Calculated properties

## La3Cu3Sb4 in I-43d, interstitial Cu
HSE06 results
ε(+1/0) − E_v: 0.54 eV
E_c − ε(+1/0): 0.00 eV

## ordered AgGaSe1.5S0.5 in C2, No. 5, Ga antisite on the Ag site (Ga_Ag)
r²SCAN with HSE06 band edges results
remark: further charges may be stable
ε(+2/+1) − E_v: 1.12 eV
E_c − ε(+2/+1): 0.53 eV
ε(+1/0) − E_v: 1.12 eV
E_c − ε(+1/0): 0.52 eV

## Y2MoO3(SeO3)3 in P-1, No. 2, interstitial Mo (Mo_i)
r²SCAN with HSE06 band edges results
ε(+6/+3) − E_v: 0.76 eV
E_c − ε(+6/+3): 3.42 eV
ε(+3/+2) − E_v: 1.91 eV
E_c − ε(+3/+2): 2.27 eV
ε(+2/+1) − E_v: 2.32 eV
E_c − ε(+2/+1): 1.86 eV

## V2WO8 in Cm, N on O's site, site 2a at 0.9 0 0.11
r²SCAN with HSE06 band edges results
ε(0/-1) − E_v: 1.74 eV
E_c − ε(0/-1): 0.92 eV

## YAuS2 in R-3m, No. 166, Au vacancy (V_Au)
HSE06 results
ε(0/-1) − E_v: 0.08 eV
E_c − ε(0/-1): 2.67 eV

## ordered Ba0.75Sr0.25O in Cmmm, No. 65, N at the O position (N_O), Wyckoff position 4h (0.26, 0, 0.5)
r²SCAN with HSE06 band edges results
ε(0/-1) − E_v: 2.07 eV
E_c − ε(0/-1): 1.33 eV

## ferroelectric orthorhombic HfO2, La-La pair (La_Hf–La_Hf)
PBE0 results
ε(0/-2) − E_v: 1.40 eV

## ZnSnAsP in I212121, Gd on Zn's site
HSE06 results
remark: 4f levels left out
ε(+1/0) − E_v: 1.14 eV
E_c − ε(+1/0): 0.00 eV

## zinc-blende GaAs in F-43m, S on As's site next to interstitial H
HSE06 results
ε(+2/0) − E_v: 0.31 eV
E_c − ε(+2/0): 1.04 eV

## Mg2InSbN4 in Pmn2_1, No. 31, Si at the Sb position (Si_Sb)
HSE06 results
ε(0/-1) − E_v: 0.82 eV
E_c − ε(0/-1): 1.43 eV

## BaSi6N8 in Imm2, No. 44, N vacancy (V_N), direct coordinates 0.22 0 0.54, Wyckoff symbol 4c
HSE06 results
ε(-1/-2) − E_v: 4.27 eV
E_c − ε(-1/-2): 0.25 eV

## Na2BeSiO4 in P2_1/c, No. 14, Pm at the Na position (Pm_Na), 4e site (0.0, 0.21, 0.11)
r²SCAN with HSE06 band edges results
remark: further charges may be stable; 4f levels left out
ε(+2/+1) − E_v: 5.36 eV
E_c − ε(+2/+1): 1.17 eV
ε(+1/0) − E_v: 6.29 eV
E_c − ε(+1/0): 0.23 eV

## Hg2ZnTe3 in Cc, No. 9, Li at the Zn position (Li_Zn)
HSE06 results
ε(0/-1) − E_v: 0.01 eV
E_c − ε(0/-1): 0.65 eV

## RhGeTe in Pbca, No. 61, H at an interstitial site (H_i)
r²SCAN with HSE06 band edges results
ε(+1/0) − E_v: 0.65 eV
E_c − ε(+1/0): 0.01 eV

## luzonite Ga0.75Al0.25As, As antisite on the Ga site (As_Ga)
HSE06 results
remark: further charges may be stable
ε(+2/+1) − E_v: 0.60 eV
E_c − ε(+2/+1): 1.06 eV
ε(+1/0) − E_v: 0.99 eV
E_c − ε(+1/0): 0.67 eV

## Cu4SnP10 in R3m, S on P's site, site 9b at 0.16 0.84 0.83
DD-RSH-CAM results
ε(+1/0) − E_v: 0.97 eV
E_c − ε(+1/0): 0.01 eV

## Bi2Te3 in C2/m, No. 12, I at the Te position (I_Te), 4i position, fractional coordinates 0.43, 0, 0.14
r²SCAN+rVV10 with HSE06 band edges results
ε(+1/0) − E_v: 0.54 eV
E_c − ε(+1/0): 0.00 eV

## LaMg3Bi3 in R-3, Li on Mg's site
DD-RSH-CAM results
ε(0/-1) − E_v: 0.01 eV
E_c − ε(0/-1): 0.92 eV

## La3CuGeS7 in P63, Cu on La's site
HSE06 results
remark: further charges may be stable
ε(-1/-2) − E_v: 1.04 eV
E_c − ε(-1/-2): 1.66 eV

## scheelite-type SrCrO4, H at an interstitial site (H_i)
r²SCAN with HSE06 band edges results
ε(+1/0) − E_v: 2.61 eV
E_c − ε(+1/0): 1.24 eV

## Sr3W2O9 in C2/c, interstitial H
DD-RSH-CAM results
ε(+1/0) − E_v: 4.43 eV
E_c − ε(+1/0): 1.02 eV
ε(0/-1) − E_v: 4.99 eV
E_c − ε(0/-1): 0.46 eV

## Li3Zn2SbO6 in C2/m, No. 12, Co at the Zn position (Co_Zn)
DD-RSH-CAM results
ε(+2/+1) − E_v: 1.09 eV
E_c − ε(+2/+1): 5.26 eV
ε(+1/0) − E_v: 1.41 eV
E_c − ε(+1/0): 4.94 eV

## Er3CuSnS7 in P6_3, No. 173, H at an interstitial site (H_i)
HSE06 results
remark: 4f levels left out
ε(+1/-1) − E_v: 1.90 eV
E_c − ε(+1/-1): 0.58 eV

## diamond cubic Si in Fd-3m, No. 227, Au-Ga pair (Au_Si–Ga_Si)
HSE06 results
remark: at or just beyond a band edge in HSE06
ε(+2/+1) − E_v: -0.10 eV
E_c − ε(+2/+1): 1.24 eV